First-principles data

According to r2SCAN + spin-orbit coupling, C6H10Cl2N2 in P-1, #2 has a SOC-induced valence-band spin splitting of 0.00 meV, a valence-band spin-splitting coefficient α of 0.00 eV Å, a conduction band spin-splitting energy of 0.00 meV and a linear spin-splitting coefficient of the conduction band of 0.00 eV Å. According to r2SCAN + spin-orbit coupling, Ca5P3F in P63/mcm has a SOC-induced valence-band spin splitting of 0.00 meV, a valence-band spin-splitting coefficient α of 0.00 eV Å, a conduction band spin-splitting energy of 0.00 meV and a linear spin-splitting coefficient of the conduction band of 0.00 eV Å. According to r2SCAN + spin-orbit coupling, C14H9ClN2O2S in P-1, #2 has a SOC-induced valence-band spin splitting of 0.00 meV, a valence-band spin-splitting coefficient α of 0.00 eV Å, a conduction band spin-splitting energy of 0.00 meV and a linear spin-splitting coefficient of the conduction band of 0.00 eV Å. According to r2SCAN + spin-orbit coupling, KAlTe2 in C2/c, #15 has a SOC-induced valence-band spin splitting of 0.00 meV, a valence-band spin-splitting coefficient α of 0.00 eV Å, a conduction band spin-splitting energy of 0.00 meV and a linear spin-splitting coefficient of the conduction band of 0.00 eV Å. At the r2SCAN + spin-orbit coupling level, K2CeCdO4 in P2/m, #10 shows a SOC-induced valence-band spin splitting of 0.00 meV, a valence-band spin-splitting coefficient α of 0.00 eV Å, a conduction band spin-splitting energy of 0.00 meV and a linear spin-splitting coefficient of the conduction band of 0.00 eV Å. At the r2SCAN + spin-orbit coupling level, BaMgBr4 in I41/a shows a SOC-induced valence-band spin splitting of 0.00 meV, a valence-band spin-splitting coefficient α of 0.00 eV Å, a conduction band spin-splitting energy of 0.00 meV and a linear spin-splitting coefficient of the conduction band of 0.00 eV Å. At the r2SCAN + spin-orbit coupling level, Li2AcRhH8 in P-3m1 shows a SOC-induced valence-band spin splitting of 0.00 meV, a valence-band spin-splitting coefficient α of 0.00 eV Å, a conduction band spin-splitting energy of 0.00 meV and a linear spin-splitting coefficient of the conduction band of 0.00 eV Å. At the r2SCAN + spin-orbit coupling level, Tl3MgCd2F9 in P-3m1, #164 shows a SOC-induced valence-band spin splitting of 0.00 meV, a valence-band spin-splitting coefficient α of 0.00 eV Å, a conduction band spin-splitting energy of 0.00 meV and a linear spin-splitting coefficient of the conduction band of 0.00 eV Å.